First-principles data

We ran r²SCAN on BaAuAl6 (P4/mmm) and found that its reflectance dip wavelength is 700 nm and its reflectivity at the dip wavelength is 47 %.
We ran r²SCAN on ScMg2Cu (I4/mmm) and found that its reflectance dip wavelength is 410 nm and its reflectivity at the dip wavelength is 43 %.
We ran r2SCAN+rVV10 on Pd5SbSe2 (I4/mmm) and found that its reflectance dip wavelength is 700 nm and its reflectivity at the dip wavelength is 52 %.
When WCrRh6 (P4/mmm) is calculated with r²SCAN, the reflectance dip wavelength is 470 nm and the reflectivity at the dip wavelength is 66 %.
We ran r²SCAN on HfNbV4 (F-43m) and found that its reflectance dip wavelength is 740 nm and its reflectivity at the dip wavelength is 59 %.
When TiCuZnSn (Pmmm) is calculated with r²SCAN, the reflectance dip wavelength is 420 nm and the reflectivity at the dip wavelength is 41 %.
We ran r²SCAN on Sc5Cu2Sb (I4/mcm) and found that its reflectance dip wavelength is 440 nm and its reflectivity at the dip wavelength is 32 %.
When Sr2Zn2GeSi (P-6m2) is calculated with r²SCAN, the reflectance dip wavelength is 410 nm and the reflectivity at the dip wavelength is 33 %.
When Fe2TaIn (Fm-3m) is calculated with r²SCAN, the reflectance dip wavelength is 510 nm and the reflectivity at the dip wavelength is 43 %.
When Hf5P6 (C2/m) is calculated with r²SCAN, the reflectance dip wavelength is 530 nm and the reflectivity at the dip wavelength is 35 %.
When Ca2Au4Ga3Al (P-4m2) is calculated with r²SCAN, the reflectance dip wavelength is 630 nm and the reflectivity at the dip wavelength is 62 %.
We ran r²SCAN on Zr4ZnC2S (P-6m2) and found that its reflectance dip wavelength is 550 nm and its reflectivity at the dip wavelength is 38 %.
We ran r²SCAN on Ba2Ga7Ge (P-4m2) and found that its reflectance dip wavelength is 610 nm and its reflectivity at the dip wavelength is 57 %.
We ran r²SCAN on LaY2ZrN4 (P2/m) and found that its reflectance dip wavelength is 720 nm and its reflectivity at the dip wavelength is 2 %.
We ran r²SCAN on Sr2PtGe (P2_1/m) and found that its reflectance dip wavelength is 450 nm and its reflectivity at the dip wavelength is 32 %.
When Ca2InBi3 (C2/c) is calculated with r2SCAN+rVV10, the reflectance dip wavelength is 400 nm and the reflectivity at the dip wavelength is 50 %.